First-principles data

* monoclinic CrPd2 (P21/m, monoclinic), (001) in-plane biaxial strain of +1.2%: DFT (PBEsol) lattice constant a 3.805 Å, lattice constant b 3.954 Å, lattice constant c 5.964 Å, density 10.34 g/cm³, mean distance to the nearest neighbour 2.641 Å, shortest distance from Pd to its first shell of neighbours 2.637 Å
* tetragonal ScTi2Ru3 (P4/mmm, tetragonal): DFT (r2SCAN) lattice constant a 3.096 Å, lattice constant c 9.402 Å
* cubic NiAg7 (Fm-3m, cubic), Cu_Ag (next to 12 Ag), 1/28 substitution: DFT (r2SCAN) lattice constant a 8.035 Å, mean distance from the doped site to its 12 nearest neighbours 2.803 Å, change in volume per atom -1.063 %
* cubic ordered Mg0.75Cd0.25Se (P-43m, cubic), Sb_Se, 1/16 substitution: DFT (r2SCAN) lattice constant a 6.028 Å, mean distance from the doped site to its 4 nearest neighbours 2.795 Å, change in volume per atom 1.794 %
* rhombohedral MgCN2 (R-3m, rhombohedral), Ni_Mg, 1/16 substitution: hybrid DFT (HSE06) lattice constant a 3.268 Å, lattice constant c 14.08 Å, mean distance from the doped site to its 6 nearest neighbours 2.162 Å, change in volume per atom -0.517 %
* tetragonal Ta2Ru (P4/mmm, tetragonal): DFT (r2SCAN) lattice constant a 3.193 Å, lattice constant c 9.684 Å, density 15.57 g/cm³, mean distance to the nearest neighbour 2.762 Å
* tetragonal Sr2AgSn5 (I4mm, tetragonal): DFT (r2SCAN) lattice constant a 6.634 Å, lattice constant c 10.84 Å
* CsCl-type SnTe, at 4 GPa: DFT (r2SCAN) lattice constant a 3.781 Å, density 7.565 g/cm³, mean distance to the nearest neighbour 3.275 Å, shortest distance from Te to its first shell of neighbours 3.275 Å, longest distance from Te to its first shell of neighbours 3.275 Å, change in volume -7.644 %; vs expt.: SnTe (Fm-3m) at ambient pressure: density 6.45 g/cm³ (298 K)